Calculated properties

Formula; Symmetry; Functional; Magnetic moment per atom [μ_B/atom]
scandium indium oxide (Sc6In2O); P4/mmm; r2SCAN meta-GGA; 0.00
potassium barium chloride (KBa4Cl10); C2/m; r²SCAN+rVV10; 0.07